Calculated properties

tetragonal Os3Ga2Ge3 (osmium gallium germanide) (#118); r²SCAN; unit cell volume (Z = 4) 480.6 Å³
MgCoRh2N (P4/mmm); r²SCAN; conventional cell volume (Z = 1) 62.20 Å³; volume per atom 12.44 Å³